Simulation summary

We ran r²SCAN+rVV10 on tetragonal TeO<sub>2</sub>(110) on orthorhombic Ag<sub>3</sub>AsS<sub>4</sub>(010) and found that its work of separation is 0.430 J/m², its shortest distance across is 2.46 Å and its interface dipole is -0.507 eV.